r²SCAN run on LaRuGe (space group P4/nmm), (001) surface, ending in La over Ge finished: WF = 2.2 eV